Calculated properties

According to r2SCAN, Ru at the Fe position in yttrium niobium iron silicide (Y2NbFeSi2) (P-4m2) (1 out of 4) has a spin polarization ratio near the Fermi energy of -5.42 % and a maximum spin magnetic moment on a single atom of 2.829 Bohr magnetons.